Calculated properties

1. ordered Hf0.5Zr0.5O2 [P21], Zr-site Al (Al(Zr)): HSE06 (-/+) charge transition level above the VBM 1.33 eV, (-/+) charge transition level below the CBM 4.41 eV
2. silver bismuth oxide (Ag3BiO3) [I41], O-site N (N(O)), 8b (0.04, 0.91, 0.66): HSE06 (remark: further charges may be stable) (-/0) charge transition level above the VBM 0.94 eV, (-/0) charge transition level below the CBM 1.68 eV
3. Ca6GaN5 [P63/mcm], interstitial H: DD-RSH-CAM (0/+) charge transition level above the VBM 2.07 eV, (0/+) charge transition level below the CBM 0.03 eV
4. MgSe2O5 (magnesium diselenite) [Pbcn], vacancy on the Mg sublattice (V(Mg)): r²SCAN with HSE06 band edges (2-/-) charge transition level above the VBM 1.24 eV, (2-/-) charge transition level below the CBM 3.16 eV